DFT results

formula, symmetry, theory, mean-field ordering temperature excluding 4f moments [K], Curie–Weiss temperature excluding 4f moments [K], magnon band width [meV]
orthorhombic FeSmB4, "Pbam, No. 55", r²SCAN, 1090, 1090, 717